Computed values

We ran r2SCAN on Hf2MnFeIr2Al2 in P-4m2 and found that its magnetisation is 0.21 T and its spin polarisation at Fermi level is 11 %.
We ran r2SCAN on MnCrVSe₄ in Cm, no. 8 and found that its magnetisation is 0.82 T and its spin polarisation at Fermi level is 100 %.